Simulation summary

PBEsol+DMFT run on Pt2Mo-type VNi2 finished: Sommerfeld coefficient γ = 8.598 mJ/(mol K²)
r2SCAN meta-GGA run on RbKMo2N4 [I-4] finished: ΔE_hull = 42 meV/atom, cohesive energy Ec = 4.54 eV/atom, DOS(EF) = 0.41 per eV per atom, unenhanced Sommerfeld coefficient γ = 7.68 mJ/(mol K²), density ρ = 4.16 g/cm^3